First-principles data

crystal  symmetry  method  result
Ba-Pd-Sn-Bi compound Ba2Pd4SnBi3  #115  r²SCAN+rVV10  electrons per atom (filled shells, Sn 5p) 2.9; band centre from the Fermi level (filled shells, Sn 5p) -2.60 eV; electrons per atom (filled shells, Bi 6s) 1.8; band centre from the Fermi level (filled shells, Bi 6s) -11.18 eV; electrons per atom (filled shells, Bi 6p) 3.7; band centre from the Fermi level (filled shells, Bi 6p) -2.89 eV
cobalt hafnium bromide CoHfBr6  #163  r²SCAN+U+rVV10  Curie Weiss temperature -5.1 K
magnesium oxide MgO  #225  AFQMC on cohesion (against r²SCAN)  correction by AFQMC to the cohesive energy -0.07 eV per atom
Rb2K2CdBi2  R-3m  DFT-PBEsol  mean electron mass 0.17 m_e